formula	symmetry	method	result
SnWS4	Imma, No. 74	MACE-MPA-0 (machine-learned potential)	volume of the conventional unit cell (Z = 4) 532.7 Å³
C5H5Cl3Ti	P2_1/m, No. 11	PET-OMat-S+D3(BJ) (machine-learned potential)	conventional cell volume (Z = 2) 394.5 Å³
UAsS	P4/nmm, No. 129	SevenNet-l3i5 (machine-learned potential)	volume of the unit cell 120.5 Å³; number of formula units Z 2
Pr5CuBi3	P6_3/mcm, No. 193	DFT-r2SCAN	volume of the conventional unit cell (18 atoms) 541.6 Å³
InGa3AsSb3	Amm2, No. 38	DFT (LDA)	cell volume V 440.7 Å³; number of formula units Z 2; volume per atom 27.54 Å³
CsHS	P2_1/m, No. 11	SG4	unit-cell volume (6 atoms) 181.9 Å³
InGaAl2N4	Cm, No. 8	DFT (LDA)	unit cell volume 186.7 Å³; number of atoms in the cell 16
MgLaZnIn	F-43m, No. 216	PBE0	unit-cell volume (16 atoms) 393.5 Å³
InGaB2N4	P3m1, No. 156	DFT-PBEsol	unit cell volume 75.25 Å³; number of formula units Z 1
CsTiNbO5	C2/m, No. 12	DFT-r2SCAN	volume of the unit cell 502.4 Å³; number of atoms in the cell 32
Hf2Ta2Pb2C3	R-3m, No. 166	DFT-r2SCAN	unit-cell volume (hexagonal axes, 27 atoms) 450.1 Å³
Ba2Mg3CdGe4	C222	DFT-PBEsol	volume of the conventional unit cell (20 atoms) 482.6 Å³
MnFe5PtNi	Amm2	GAM	unit cell volume (Z = 2) 208.4 Å³; volume per atom 13.02 Å³
Ba2InO3F	P4/nmm, No. 129	DFT-PBEsol	unit cell volume 239.9 Å³; number of formula units Z 2
TaV5S2	Immm, No. 71	DFT-r2SCAN	unit cell volume (Z = 2) 221.1 Å³
HfZr3O8	Amm2	SevenNet-l3i5 (machine-learned potential)	conventional cell volume 279.2 Å³; number of formula units Z 2
Mo6Al7	R-3m, No. 166	r2SCAN+D3(BJ)	unit-cell volume (hexagonal axes, Z = 3) 569.1 Å³; volume per atom 14.59 Å³
CaSeO4	I41/a	DFT-r2SCAN	unit cell volume 297.1 Å³; number of atoms in the cell 24
KCu2S3	P2_1/c, No. 14	HSEsol	conventional cell volume 541.2 Å³; number of formula units Z 4
CaTc2Si2C	P4/mmm, No. 123	DFT-PBE	unit cell volume (6 atoms) 91.08 Å³
Ga2AlPSb2	Imm2, No. 44	DFT-r2SCAN	unit cell volume (12 atoms) 310.9 Å³; volume per atom 25.91 Å³
MgCNi3	Pm-3m, No. 221	DFT (LDA)	unit cell volume (Z = 1) 52.03 Å³
YbHCl	P4/nmm, No. 129	DFT-r2SCAN	unit cell volume (Z = 2) 96.96 Å³
Ca7CrSi8Te8O48	C2, No. 5	r2SCANh	conventional cell volume (Z = 2) 1669 Å³; volume per atom 11.59 Å³
La2BC	C2/m	r2SCAN+rVV10	volume of the conventional unit cell (Z = 4) 379.5 Å³; volume per atom 23.72 Å³
Rb2NaTlF6	Fm-3m	DFT-r2SCAN	cell volume (40 atoms) 679.6 Å³; volume per atom 16.99 Å³
L10 FeNi	-	vdW-DF-cx	unit cell volume (Z = 1) 21.64 Å³
Fe4Cu2AlGa5	I4/mmm, No. 139	DFT-PBEsol	unit cell volume 293.4 Å³; number of atoms in the cell 24
LaCuIrGe2	I-4m2, No. 119	r2SCAN+SOC	cell volume V (Z = 2) 185.9 Å³; volume per atom 18.59 Å³
In2Ge2Te5	P-31m, No. 162	r2SCAN+rVV10	unit cell volume 1695 Å³; number of atoms in the cell 54
Zn3Si4H4Br6	P-3m1, No. 164	r2SCAN+rVV10	unit cell volume 358.9 Å³; number of atoms in the cell 17
Na5Al3F14	P4/mnc	BEEF-vdW	conventional cell volume (44 atoms) 544.7 Å³